Calculated properties

Compound & Space group & Theory & Result \\
\hline
Pt2RhSb & P4/mmm & r2SCAN & mean Bader basin volume (Pt) 17.1 Å³; mean Bader basin volume (Rh) 14.9 Å³; mean Bader basin volume (Sb) 15.2 Å³ \\
tetragonal Ca2AuGa7 & P4mm, tetragonal & r2SCAN & mean Bader basin volume (Ca) 14.5 Å³; mean Bader basin volume (Au) 27.8 Å³; mean Bader basin volume (Ga) 20.1 Å³ \\
orthorhombic TiVB & Cmcm, orthorhombic & r2SCAN & mean Bader basin volume (Ti) 9.6 Å³; mean Bader basin volume (V) 15.3 Å³; mean Bader basin volume (B) 10.7 Å³ \\
hexagonal CaRuO3 & P6322, hexagonal & r2SCAN & mean Bader basin volume (Ca) 12.1 Å³; mean Bader basin volume (Ru) 10.9 Å³; mean Bader basin volume (O) 14.6 Å³ \\
monoclinic AuGeAs & C2, monoclinic & r2SCAN & mean Bader basin volume (Au) 25.1 Å³; mean Bader basin volume (Ge) 18.7 Å³; mean Bader basin volume (As) 21.5 Å³ \\
ScMo13P9 & P-6m2 & r2SCAN & mean Bader basin volume (Sc) 10.7 Å³; mean Bader basin volume (Mo) 14.1 Å³; mean Bader basin volume (P) 15.4 Å³ \\
rhombohedral K2YGaCl6 & R3, rhombohedral & r2SCAN+rVV10 & mean Bader basin volume (K) 22.1 Å³; mean Bader basin volume (Y) 13.9 Å³; mean Bader basin volume (Ga) 23.2 Å³; mean Bader basin volume (Cl) 35.9 Å³ \\
KSrPTe4 & P21/m & r2SCAN+rVV10 & mean Bader basin volume (K) 23.1 Å³; mean Bader basin volume (Sr) 20.9 Å³; mean Bader basin volume (P) 19.6 Å³; mean Bader basin volume (Te) 47.4 Å³ \\
Li3CeY2S6 & C2/m & r2SCAN & mean Bader basin volume (Li) 4.0 Å³; mean Bader basin volume (Ce) 19.6 Å³; mean Bader basin volume (Y) 14.2 Å³; mean Bader basin volume (S) 32.3 Å³ \\
rhombohedral Hf3O & R-3c, rhombohedral & r2SCAN & mean Bader basin volume (Hf) 19.6 Å³; mean Bader basin volume (O) 9.8 Å³ \\
Cu2ZnSnSeS3 & P1 & r2SCAN & mean Bader basin volume (Cu) 14.3 Å³; mean Bader basin volume (Zn) 13.5 Å³; mean Bader basin volume (Sn) 19.4 Å³; mean Bader basin volume (Se) 28.5 Å³; mean Bader basin volume (S) 24.9 Å³ \\
SbP2 & C2/m & r2SCAN+rVV10 & mean Bader basin volume (Sb) 30.2 Å³; mean Bader basin volume (P) 22.0 Å³ \\
orthorhombic LaFeSi2 & Cmcm, orthorhombic & r2SCAN & mean Bader basin volume (La) 21.1 Å³; mean Bader basin volume (Fe) 14.0 Å³; mean Bader basin volume (Si) 19.6 Å³ \\
monoclinic C10H14GeN6O4 & C2/c, monoclinic & r2SCAN+rVV10 & mean Bader basin volume (Ge) 6.4 Å³; mean Bader basin volume (C) 9.7 Å³; mean Bader basin volume (O) 14.2 Å³; mean Bader basin volume (N) 14.9 Å³; mean Bader basin volume (H) 6.4 Å³ \\
monoclinic Na2WCl6 & P21/c, monoclinic & r2SCAN+U+rVV10 & mean Bader basin volume (Na) 9.4 Å³; mean Bader basin volume (W) 12.9 Å³; mean Bader basin volume (Cl) 29.9 Å³ \\
rhombohedral Ac6TcO12 & R-3, rhombohedral & r2SCAN & mean Bader basin volume (Ac) 22.4 Å³; mean Bader basin volume (Tc) 9.6 Å³; mean Bader basin volume (O) 15.8 Å³ \\
monoclinic AgBi4S7 & Cm, monoclinic & r2SCAN+rVV10 & mean Bader basin volume (Ag) 17.6 Å³; mean Bader basin volume (Bi) 22.3 Å³; mean Bader basin volume (S) 26.7 Å³ \\
YPtCuSi2 & I-4m2 & r2SCAN & mean Bader basin volume (Y) 14.8 Å³; mean Bader basin volume (Pt) 22.9 Å³; mean Bader basin volume (Cu) 13.2 Å³; mean Bader basin volume (Si) 15.4 Å³ \\
Rh2GaAl & Fm-3m & r2SCAN & mean Bader basin volume (Rh) 18.7 Å³; mean Bader basin volume (Ga) 10.8 Å³; mean Bader basin volume (Al) 5.1 Å³ \\
Ca2IrSi2 & C2/m & r2SCAN & mean Bader basin volume (Ca) 14.0 Å³; mean Bader basin volume (Ir) 27.3 Å³; mean Bader basin volume (Si) 23.5 Å³ \\
trigonal Ca3Pt2Zn2P4 & P-3m1, trigonal & r2SCAN & mean Bader basin volume (Ca) 13.3 Å³; mean Bader basin volume (Pt) 25.3 Å³; mean Bader basin volume (Zn) 14.1 Å³; mean Bader basin volume (P) 24.1 Å³ \\
cubic HfTiMoPt & F-43m, cubic & r2SCAN & mean Bader basin volume (Hf) 12.9 Å³; mean Bader basin volume (Ti) 9.9 Å³; mean Bader basin volume (Mo) 19.6 Å³; mean Bader basin volume (Pt) 23.9 Å³ \\
tetragonal EuZn2Ge2 & I4/mmm, tetragonal & r2SCAN & mean Bader basin volume (Eu) 20.4 Å³; mean Bader basin volume (Zn) 15.8 Å³; mean Bader basin volume (Ge) 22.9 Å³ \\
orthorhombic Y3MgPd3 & Cmcm, orthorhombic & r2SCAN & mean Bader basin volume (Y) 17.1 Å³; mean Bader basin volume (Mg) 8.2 Å³; mean Bader basin volume (Pd) 31.9 Å³ \\